Calculated properties

CuAu-ordered GaAlN2 (space group P-4m2) / PET-OMat-S (machine-learned potential) / unit-cell volume 44.76 Å³ / number of atoms in the cell 4 / volume per atom 11.19 Å³
YZn2Ge2 (space group Cmcm) / PET-MAD-S 1.6 (machine-learned potential) / conventional cell volume (Z = 4) 368.6 Å³